First-principles data

We ran r²SCAN+U+rVV10 on ClOV in Pmmn, No. 59 (at 600 K) and found that its median group velocity v_g of the heat carriers in the direction of maximum thermal conductivity is 3.0 km/s and its κ-weighted median phonon lifetime for transport along the most conductive direction is 3.5 ps.
We ran DFT (r2SCAN) on Al4SiC4 in P63mc and found that its max. EO coefficient r_ij is 1.02 pm/V, its maximum n³r is 22.0 pm/V and its maximum n³r/ε with ε along the applied field is 1.36 pm/V.
We ran r²SCAN+rVV10 on a-(TiO2)0.84(TeO2)0.16 (remark: a learned potential made the glass; this method failed its lab check; its conductivities tend to be low) and found that its Allen-Feldman thermal conductivity at 100 K is 0.460 W/(m K), its Allen-Feldman thermal conductivity at 150 K is 0.671 W/(m K), its Allen-Feldman thermal conductivity at 200 K is 0.826 W/(m K), its Allen-Feldman thermal conductivity at 250 K is 0.937 W/(m K), its Allen-Feldman thermal conductivity at 400 K is 1.12 W/(m K) and its Allen-Feldman thermal conductivity at 500 K is 1.18 W/(m K).
We ran DFT (r2SCAN) on KCr3S3 (potassium chromium sulfide) in Fmmm, No. 69 and found that its formation energy is -0.9 eV atom⁻¹.